Crystal  Symmetry  Theory  Result
Zn₈O₂(BO₃)₃(OH)₃  R32  r2SCAN meta-GGA  H–O nearest-neighbor distance 0.95 Å; B–O nearest-neighbor distance 1.37 Å; Zn–O nearest-neighbor distance 1.93 Å
BaAu2GeSeS3  P1  r²SCAN+rVV10 shifted to the HSE06 gap  calculated excess of the optical onset over the energy gap 1.12 eV; photon energy at which the direct absorption coefficient reaches 10 μm⁻¹ 3.06 eV; 589 nm absorption coefficient due to k-conserving transitions 0.35 per μm; maximum theoretical PV efficiency for a 0.5-micrometer-thick absorber (direct absorption only) 11.4 %